DFT results

r2SCAN meta-GGA gives RuO2 in No. 136 an out-of-plane (c-axis) ρλ product of 15.07 10⁻¹⁶ Ω m². r2SCAN meta-GGA predicts that YAuZnAl2 in No. 107 has an out-of-plane (c-axis) ρλ product of 14.40 10⁻¹⁶ Ω m². r2SCAN meta-GGA predicts that CaCd2GeSi in No. 107 (at the lattice parameters of CaAg2GeSi) has an out-of-plane (c-axis) ρλ product of 14.29 10⁻¹⁶ Ω m². r2SCAN meta-GGA predicts that SrYZn2Si2 in No. 164 has an out-of-plane (c-axis) ρλ product of 142.3 10⁻¹⁶ Ω m². r2SCAN meta-GGA gives LaAu2AgZn2 in No. 164 (remark: doubtful) an out-of-plane (c-axis) ρλ product of 17.64 10⁻¹⁶ Ω m². r2SCAN meta-GGA predicts that ThCr2Si2-type BaRu2As2 has an out-of-plane (c-axis) ρλ product of 38.07 10⁻¹⁶ Ω m².